Calculated properties

With a learned potential, harmonic, on a structure that the potential relaxed and DFT didn't, we obtain for FeZn3 [P63/mmc] an upper-to-lower edge frequency ratio of the lowest phonon band gap (machine-learning potential, 1 if no gap) of 1, a MLIP zero-point energy E_ZPE of 28.5 meV atom⁻¹ and a S_vib (298 K, MLIP) of 137.2 J/(mol K). Calculations on Li2BaTe2 [P-3m1] with a learned potential, harmonic, on a structure that the potential relaxed and DFT didn't yield an upper-to-lower edge frequency ratio of the lowest phonon band gap (machine-learning potential, 1 if no gap) of 1.48, a MLIP zero-point energy E_ZPE of 29.2 meV atom⁻¹ and a S_vib (298 K, MLIP) of 188.5 J/(mol K). With a learned potential, harmonic, on a structure that the potential relaxed and DFT didn't, we obtain for Sc2TiRe2GeB2 [I4cm] (element: Ge) an upper-to-lower edge frequency ratio of the lowest phonon band gap (machine-learning potential, 1 if no gap) of 1.13, a MLIP zero-point energy E_ZPE of 52.8 meV atom⁻¹, a S_vib (298 K, MLIP) of 188.0 J/(mol K), a germanium phonon band centre from a machine-learned interatomic potential of 212 1/cm and a one-dimensional root-mean-square displacement of germanium at 298 K (MLIP) of 0.060 Å. Calculations on TiO2 [I41/amd] with a learned potential, harmonic, on a structure that the potential relaxed and DFT didn't yield an upper-to-lower edge frequency ratio of the lowest phonon band gap (machine-learning potential, 1 if no gap) of 1, a MLIP zero-point energy E_ZPE of 74.1 meV atom⁻¹ and a S_vib (298 K, MLIP) of 49.8 J/(mol K). Measurements on TiO2 (rutile, P42/mnm) find a standard entropy of 49.8 J/(mol K) (298.15 K).